Computed values

NaCl-type scandium arsenide
functional: PBE
density: 4.83 g/cm3
energy relative to competing phases: -403 meV/atom
cohesive energy (E_coh): 4.93 eV/atom
total density of states (TDOS) at E_F: 0.14 per eV per atom
experiment: cohesive energy = 945 kJ/mol, or 4.9 eV per atom (heats of formation)

BaThPb2 (space group Fm-3m)
functional: r²SCAN+rVV10
density: 9.71 g/cm3
cohesive energy (E_coh): 4.05 eV/atom
total density of states (TDOS) at E_F: 1.177 per eV per atom

Ni2ZnAl (space group Fm-3m)
functional: r²SCAN
density: 7.47 g/cm3
energy relative to competing phases: 7 meV/atom
cohesive energy (E_coh): 4.05 eV/atom
total density of states (TDOS) at E_F: 0.50 per eV per atom

monoclinic CuBiO2 (space group P2_1/m)
functional: r²SCAN+rVV10
density: 8.03 g/cm3
energy relative to competing phases: 62 meV/atom
cohesive energy (E_coh): 4.07 eV/atom

Y(CO3)F (space group P-62c)
functional: r²SCAN
density: 4.44 g/cm3
energy relative to competing phases: -25 meV/atom
cohesive energy (E_coh): 6.44 eV/atom

tetragonal Ir2KSi2 (space group I4/mmm)
functional: r²SCAN
density: 8.60 g/cm3
cohesive energy (E_coh): 5.44 eV/atom
total density of states (TDOS) at E_F: 0.40 per eV per atom

orthorhombic IrOsHf4Ge2 (space group Amm2)
functional: r²SCAN
density: 14.09 g/cm3
energy relative to competing phases: 68 meV/atom
cohesive energy (E_coh): 6.82 eV/atom
total density of states (TDOS) at E_F: 0.35 per eV per atom

orthorhombic U2B3C2 (space group Cmmm)
functional: r²SCAN
density: 10.57 g/cm3
energy relative to competing phases: 97 meV/atom
cohesive energy (E_coh): 6.80 eV/atom
total density of states (TDOS) at E_F: 0.47 per eV per atom

rhombohedral KBOC (K3B6O10Cl) (space group R3m)
functional: PBE
density: 2.32 g/cm3
cohesive energy (E_coh): 6.01 eV/atom
experiment: density = 2.428 g/cm³ (calculated from X-ray cell, X-ray diffraction)

MgPdAs (space group P63/mmc)
functional: r²SCAN
density: 6.57 g/cm3
cohesive energy (E_coh): 3.37 eV/atom
total density of states (TDOS) at E_F: 0.48 per eV per atom

tetragonal RuTi2MgH4 (space group P4/mmm)
functional: PBEsol
density: 5.11 g/cm3
total density of states (TDOS) at E_F: 0.19 per eV per atom

rhombohedral Ca2NaP (space group R-3m)
functional: HSE06
density: 1.53 g/cm3
energy relative to competing phases: 86 meV/atom